First-principles data

NpZr3N6 (R-3) / r²SCAN / E above hull: 0.0 meV per atom / cohesive energy per atom: 6.70 eV atom⁻¹ / crystal density: 7.36 g/cm³ / E_form (SOC): -1.710 eV atom⁻¹
tetragonal HfZr2Pt4Sb4 (I-42m) / r²SCAN / E above hull: 0.0 meV per atom / cohesive energy per atom: 5.61 eV atom⁻¹ / crystal density: 10.63 g/cm³ / E_form (SOC): -0.988 eV atom⁻¹